Calculated properties

[DFT-r2SCAN] Cu2FeGeSe4 (I-42m): bulk elastic modulus = 68 GPa